First-principles data

According to MS0, the In3RuY3Ge2(10-10) surface (space group P-62m) (18.8 Å thick) (remark: doubtful: it includes the strain energy of another functional's geometry) has a surface energy per unit area of 1.16 J m-2.

According to r²SCAN, the Mn2Ti3Si3(0001) surface (space group P6_3/mcm) has a surface energy per unit area of 2.05 J m-2.

At the r²SCAN+rVV10 level, the Al6Sb4Te3(011) surface (space group Imm2) (remark: may be polar) shows a surface energy per unit area of 0.53 J m-2.

According to GGA-PBEsol, the CoTaSi(101) surface (space group Pnma) (nonmagnetic calculation) has a surface energy per unit area of 3.16 J m-2.

At the r²SCAN level, the BeTa2B2(100) surface (space group P4/mbm) shows a surface energy per unit area of 2.66 J m-2.

At the r²SCAN+rVV10 level, the Sn6S5(13-1) surface (space group C2/m) (remark: perhaps lowered by a distortion) shows a surface energy per unit area of 0.28 J m-2.

At the r²SCAN level, the Zn3Hf2Mg(101) surface (space group P4/mmm) (terminated by HfZn over MgZn) shows a surface energy per unit area of 1.73 J m-2.

According to HSE06, the PtY2Te(11-20) surface (space group R-3m) (4.1 Å thick) (remark: doubtful: it includes the strain energy of another functional's geometry) has a surface energy per unit area of 0.86 J m-2.